Computed values

At the HSE06 level, the (110) surface of LiCdBO3 (space group P-1) (8.8 Å film) shows an E_vac − E_VBM of 6.26 eV.